Computed values

| crystal | space group | case | method | remark | result |
|---|---|---|---|---|---|
| AlCu3Ni4 (100) surface | I4/mmm | slab thickness = 7.2 Å | N12 | - | workfunction 4.41 eV |
| Nb3Si5As | C2 | - | HSE06 | - | bulk modulus B0 186 GPa |
| CdAt2 | R-3m | 2D slab, 1 ML | rVV10 | doubtful | me* 0.20 m₀ |
| GaSr6N5 | P63/mcm | CB electrons | r2SCAN + spin-orbit coupling | The undoped crystal's own electrons and holes change the coefficient by 10 μV/K or more up to 10¹⁸ per cm³ at 600 K and up to 10¹⁹ at 900 K, and the second set's often at heavier doping and lower temperature too. Those values hang on the gap, and on giving electrons and holes the same relaxation time. r2SCAN usually makes a gap too narrow. HSE06 gives these bands a gap of 1.17 eV | maximum power factor per unit relaxation time (PF/τ) at 300 K 2.3 ×10¹⁰ W/(m K² s); maximum power factor per unit relaxation time (PF/τ) at 600 K 6.6 ×10¹⁰ W/(m K² s); maximum power factor per unit relaxation time (PF/τ) at 900 K 12 ×10¹⁰ W/(m K² s) |
| Ag6AuPtSc4 | I4mm | - | PET-OMat-S (machine-learned potential) | - | bulk modulus B0 95 GPa |
| AuLa2CaSr | P4/mmm | - | PBEsol | - | density of states within about 0.2 eV of the Fermi energy 1.568 states/eV per atom; Voigt–Reuss–Hill shear modulus 12.42 GPa; Young's modulus (Voigt–Reuss–Hill average) 33.17 GPa; elastic tensor component C11 60.94 GPa; elastic tensor component C12 32.24 GPa; elastic tensor component C13 15.99 GPa |
| double perovskite ScBa2SbO6 | - | vacant Sc site, under the most favorable growth conditions for the defect | r2SCAN with HSE06 band edges | further charges may be stable | formation energy (charge +2, Fermi level at VBM) 2.80 eV; formation energy (charge +1, Fermi level at VBM) 3.68 eV; formation energy (charge 0, Fermi level at VBM) 4.93 eV; formation energy (charge -2, Fermi level at VBM) 6.93 eV; formation energy (charge -3, Fermi level at VBM) 8.16 eV |
| amorphous Sb53Te22Se7S18 | - | - | r2SCAN+rVV10 | a learned potential made the glass | mass per unit volume 5.47 g/cm^3 |
| BiZrLaO6 | P312 | - | r2SCAN | - | min. optical phonon freq. at Γ (imag. as negative) 79.58 cm^-1 |
| ZrPd5Sb | P4/mmm | - | r2SCAN | - | average Zr Bader charge 1.83 e; average Pd Bader charge -0.46 e; average Sb Bader charge 0.44 e |
| CsRbNa2S2 | P4mm | - | r2SCAN+rVV10 | - | atomic volume 28.5 Å^3/atom |
| RuSi (100) covered by HoAs (100) | - | - | r2SCAN+rVV10 | - | closest atomic contact across the interface 2.42 Å; interface dipole Δ -0.63 eV |
| AuIr3 | R-3m | - | r2SCAN, from the Fermi surface | - | mean intraband plasma frequency 7.43 eV |
| C12H6O4·2H2O | P-1 | - | r2SCAN+rVV10 | - | average C Bader charge 0.26 e; average H Bader charge 0.43 e; average O Bader charge -1.24 e |
| ordered BaZr0.5Ti0.5S3 | R-3m | - | r2SCAN + spin-orbit coupling | The undoped crystal's own electrons and holes change the coefficient by 10 μV/K or more up to 10¹⁸ per cm³ at 300 K, up to 10¹⁹ at 600 K and up to 10²⁰ at 900 K, and the second set's often at heavier doping and lower temperature too. Those values, of which some even have their sign reversed, hang on the gap, and on giving electrons and holes the same relaxation time. r2SCAN usually makes a gap too narrow. HSE06 gives these bands a gap of 0.64 eV | thermopower S (undoped, a direction, 300 K) -74 μV K⁻¹; thermopower S (undoped, a direction, 600 K) -24 μV K⁻¹; intrinsic c-axis thermopower at 300 K -280 μV K⁻¹; intrinsic c-axis thermopower at 600 K -195 μV K⁻¹; intrinsic c-axis thermopower at 900 K -150 μV K⁻¹ |
| MgVO3 | Cmcm | +2.4% biaxial strain in the (100) plane | PBEsol+DMFT | - | maximum long-time d-shell magnetic moment in the paramagnetic phase 1.018 Bohr magnetons; maximum equal-time d-shell moment 1.588 Bohr magnetons |